Calculated properties

HgMgLi₂N₂ [R3m] by optB88-vdW -> cell volume (hexagonal axes) 218.7 Å³, number of formula units Z 3, volume per atom 12.15 Å³
Ir2Sb [Fm-3m] by DFT (PBE) -> unit cell volume 225.0 Å³, number of formula units Z 4
NiHg [Pm3̄m] by DFT (PBEsol) -> unit cell volume (Z = 1) 29.47 Å³, volume per atom 14.73 Å³
pyrite-type SiO₂ [Pa3̄] by AM05 -> unit cell volume (12 atoms) 88.16 Å³
Ti3Nb2N5 [Immm] by PET-OMat-S (machine-learned potential) -> conventional cell volume 203.9 Å³, number of atoms in the cell 20
Ru₂Ag₃NiIr [Cm] by DFT (PBEsol) -> volume of the conventional unit cell 202.9 Å³, number of atoms in the cell 14
PdCaGe₃ [I4mm] by r2SCAN meta-GGA -> unit cell volume (10 atoms) 198.1 Å³, volume per atom 19.81 Å³
Cd₂SeTe [R3m] by DFT (PBEsol) -> conventional cell volume (hexagonal axes) 373.9 Å³, number of formula units Z 3
D022 Ni₃Nb by PET-OMAD-S (machine-learned potential) -> unit cell volume (8 atoms) 95.28 Å³
Cs2FeCrS4 [Imm2] by r2SCAN meta-GGA -> volume of the unit cell 478.4 Å³, number of formula units Z 2
Sn₈Au₃Sr₃ [C2/m] by r2SCAN meta-GGA -> unit-cell volume 750.7 Å³, number of atoms in the cell 28
NpCs₂Br₆ [Fm3̄m] by MACE-MPA-0 (machine-learned potential) (remark: not the ground state) -> unit cell volume (36 atoms) 1491 Å³